First-principles data

HSE06 gives CoSnS (Pmn21) a calculated band gap including spin-orbit coupling of 0.00 eV.
r2SCAN gives tetragonal GaV<sub>2</sub>Ta (P4/mmm) a calculated band gap including spin-orbit coupling of 0.00 eV.